First-principles data

| crystal | symmetry | case | method | lithium vacancy migration energy [eV] |
|---|---|---|---|---|
| LiVF₃ (lithium vanadium fluoride) | R32 | ion: Li, by: vacancy, directions: 1 | r²SCAN+rVV10 (on a learned potential's structures, which DFT didn't relax again where its forces were small, with any size correction from that potential's own relaxations) | 0.70 |